{"formula": "AlGaNSb", "sg": "P3m1", "xc": "vdW-DF-cx", "volume of the unit cell [Å³]": 74.51, "number of atoms in the cell": 4}
{"formula": "Rb₅CsCl₂Br₄", "sg": "C2/m", "xc": "HSE", "cell volume [Å³]": 1000, "number of atoms in the cell": 24, "volume per atom [Å³]": 41.68}
{"formula": "NpLi₂SbTe₄", "sg": "P2/m", "xc": "r2SCAN+rVV10", "unit cell volume [Å³]": 232.2, "number of formula units Z": 1, "volume per atom [Å³]": 29.03}
{"formula": "SnSr₃H₂", "sg": "Cmcm", "xc": "PET-OMat-S (machine-learned potential)", "volume of the conventional unit cell (24 atoms) [Å³]": 653.7, "volume per atom [Å³]": 27.24}
{"formula": "HgBeGe₂P₄", "sg": "Fmm2", "xc": "GGA-PBEsol", "conventional cell volume [Å³]": 622.3, "number of formula units Z": 4}
{"formula": "pyrochlore La2Hf2O7", "sg": "Fd-3m", "xc": "r²SCAN", "volume of the conventional unit cell (88 atoms) [Å³]": 1250, "volume per atom [Å³]": 14.21}
{"formula": "TaYAs", "sg": "I4/mmm", "xc": "BEEF-vdW", "conventional cell volume (Z = 4) [Å³]": 247.4}
{"formula": "1T-niobium(IV) selenide", "xc": "PBE+D3(BJ)", "volume of the unit cell [Å³]": 61.98, "number of formula units Z": 1, "volume per atom [Å³]": 20.66}
{"formula": "Sn₃InMgCs₃", "sg": "P2₁2₁2₁", "xc": "HSEsol", "volume of the conventional unit cell [Å³]": 1427, "number of formula units Z": 4}
{"formula": "Sr3LaWN5", "sg": "P2/c", "xc": "r²SCAN", "unit cell volume (Z = 4) [Å³]": 721.6}
{"formula": "SnBa₂AsP", "sg": "P2₁/m", "xc": "r2SCAN+rVV10", "unit-cell volume (Z = 2) [Å³]": 323.7}
{"formula": "sodium cuprate(III) (NaCuO₂)", "sg": "Pmmn", "xc": "r2SCAN+U+rVV10", "cell volume (8 atoms) [Å³]": 85.92}
{"formula": "MoZrN₂", "sg": "P31m", "xc": "PET-OMat-S+D3(BJ) (machine-learned potential)", "cell volume (Z = 3) [Å³]": 138.3}
{"formula": "Mo₄W₂TaTi", "sg": "P4/mmm", "xc": "PET-OMAD-S (machine-learned potential)", "unit cell volume (8 atoms) [Å³]": 124.8, "volume per atom [Å³]": 15.60}
{"formula": "BiSbS₃", "sg": "Pmc2₁", "xc": "MACE-MPA-0 (machine-learned potential)", "cell volume V (Z = 4) [Å³]": 531.8, "volume per atom [Å³]": 26.59}
{"formula": "Th₂BaRaO₆", "sg": "Pmn2₁", "xc": "HSE", "unit cell volume [Å³]": 369.2, "number of atoms in the cell": 20}
{"formula": "B27-titanium monoboride", "xc": "r²SCAN", "cell volume (Z = 4) [Å³]": 84.74}
{"formula": "MgYZn2Pb", "sg": "I-4m2", "xc": "PET-OMat-S (machine-learned potential)", "unit cell volume [Å³]": 221.9, "number of atoms in the cell": 10}
{"formula": "Cu2MnIn", "sg": "Fm-3m", "xc": "GGA-PBE", "unit cell volume (16 atoms) [Å³]": 239.0, "volume per atom [Å³]": 14.94}
{"formula": "EuOCl", "sg": "R-3m", "xc": "r²SCAN", "unit cell volume (hexagonal axes, 18 atoms) [Å³]": 377.5}
{"formula": "Ni₄LaGe", "sg": "Cmmm", "xc": "PET-OMat-S (machine-learned potential)", "cell volume (Z = 2) [Å³]": 177.6}
{"formula": "Ti5Co11", "sg": "P4mm", "xc": "MACE-MPA-0 (machine-learned potential)", "cell volume V (Z = 1) [Å³]": 193.2, "volume per atom [Å³]": 12.08}
{"formula": "rock-salt thallium monochloride", "xc": "WC", "unit-cell volume [Å³]": 249.9, "number of atoms in the cell": 8}
{"formula": "Be₆SiCl₄F₁₂", "sg": "I-43m", "xc": "r²SCAN", "conventional cell volume [Å³]": 666.5, "number of atoms in the cell": 46, "volume per atom [Å³]": 14.49}